Computed values

* La2AuZn5 in Cmcm: r2SCAN real part of the dielectric constant at a wavelength of 633 nm -7.2, imaginary part of the dielectric function at 633 nm 17
* NASICON-type Na₄Fe₂(PO₄)₃: r²SCAN+U slope of Eg versus pressure 1.8 meV/GPa, theoretical slope of Eg versus the natural logarithm of volume -0.18 eV, theoretical volume deformation potential of the minimum direct band gap -0.18 eV, d(log moment)/d(log volume) 0.01, bulk modulus of elasticity 96.5 GPa
* β-In₀.₂₅Al₀.₇₅GaO₃/β-Ga₁.₂₅Al₀.₇₅O₃ interface on a (−201) β-Ga₂O₃ substrate: a dielectric-dependent hybrid+SOC (remark: this method failed a lab check: barrier for holes) Ev(β-In0.25Al0.75GaO3) - Ev(β-Ga1.25Al0.75O3) 0.159 eV
* HgZnSeTe in Pmn21, (110) surface, 7.7 Å film: HSE06 (remark: doubtful: this k-mesh is coarse for a metal) surface electron affinity χ 3.95 eV
* Ga₄SnS₇ in Pc, at a temperature of 300 K: r2SCAN κL along a in a single 100 nm grain 1.0 W/(m K), intragrain lattice thermal conductivity along b for a grain size of 100 nm 0.64 W/(m K), single-grain lattice thermal conductivity κl (c axis, 100 nm grain) 0.73 W/(m K)
* scheelite-type NdAsO₄: r2SCAN high-frequency dielectric constant 3.70, ionic permittivity 8.55, index of refraction 1.92, refractive index anisotropy (Δn) 0.027, sub-bandgap reflectance 0.100, electronic polarizability αe 8.63 Å³ per formula unit
* LaRhSn2 in Cmcm: r2SCAN minimum rhodium–tin bond distance d_min 2.64 Å, minimum lanthanum–tin bond distance d_min 3.24 Å, minimum lanthanum–rhodium bond distance d_min 3.44 Å
* Tl₂PaPuS₄ in P2/m: r²SCAN+rVV10 mean atomic volume 26.6 Å³/atom